Task: estimate the hybrid DFT (HSE06) result for ZnTiO3 (P-1).
Answer: cell volume 142.9 Å³ and number of formula units Z 2

Q: What does DFT (r2SCAN) give for LaAg<sub>5</sub>Al<sub>2</sub> (Immm, #71)?
A: The cell volume is 322.6 Å³ and the number of formula units Z is 2.

Q: What does DFT-PBE give for UIrGe<sub>3</sub> (I4mm, #107)?
A: The cell volume (10 atoms) is 193.3 Å³.

Task: estimate the r2SCAN+U result for Ca<sub>3</sub>Mn<sub>2</sub>Si<sub>4</sub>O<sub>14</sub> (C2/c, #15).
Answer: cell volume 1088 Å³, number of atoms in the cell 92 and volume per atom 11.83 Å³

Q: What does PET-OMat-S (machine-learned potential) give for Zr4NiIrGe2Si2 (Cm)?
A: The cell volume is 340.9 Å³, the number of atoms in the cell is 20 and the volume per atom is 17.04 Å³.

Q: What does hybrid DFT (HSE06) give for Lu<sub>2</sub>BiO (P4/nmm, #129)?
A: The cell volume is 168.0 Å³ and the number of atoms in the cell is 8.

Q: What does rVV10 give for zirconium(IV) chloride (ZrCl<sub>4</sub>) (I-42m, #121)?
A: The cell volume is 302.3 Å³ and the number of formula units Z is 2.

Q: What does DFT-PBE give for NaZnH<sub>3</sub> (Pm-3m, #221)?
A: The cell volume (5 atoms) is 50.00 Å³.

Q: What does DFT-PBEsol give for YPdAs (Pnma, #62)?
A: The cell volume (12 atoms) is 223.0 Å³.

Q: What does SevenNet-0 (machine-learned potential) give for Ge<sub>7</sub>C (Cm, #8) (remark: doubtful: it relaxed to a cell whose proportions differ from the given one's by over 8%)?
A: The cell volume is 317.2 Å³ and the number of formula units Z is 2.

Q: What does DFT (r2SCAN) give for CrMn<sub>4</sub>Co<sub>10</sub>Ga<sub>5</sub> (R-3m, #166)?
A: The cell volume (hexagonal axes, Z = 3) is 691.2 Å³ and the volume per atom is 11.52 Å³.

Task: estimate the DFT-PBEsol result for Rh3Pt (P4/mmm).
Answer: cell volume 55.89 Å³ and number of formula units Z 1

Q: What does DFT (r2SCAN) give for HfNi<sub>2</sub>Si<sub>3</sub> (I4/mmm, #139)?
A: The cell volume (Z = 4) is 330.0 Å³.

Q: What does AM05 give for La2Li2HfZrPt4 (C222)?
A: The cell volume is 405.5 Å³, the number of formula units Z is 2 and the volume per atom is 20.28 Å³.

Task: estimate the PBEsol+D3(BJ) result for InAl<sub>5</sub>P<sub>6</sub> (R3, #146).
Answer: cell volume (hexagonal axes, 36 atoms) 742.4 Å³ and volume per atom 20.62 Å³

Task: estimate the SevenNet-0+D3(BJ) (machine-learned potential) result for La4CuGaO8 (C2/m).
Answer: cell volume (28 atoms) 389.4 Å³ and volume per atom 13.91 Å³